{"compound": "Sc₅Pb₄", "space_group": "No. 12", "method": "LDA", "unit cell volume (Z = 2) [Å³]": 411.6}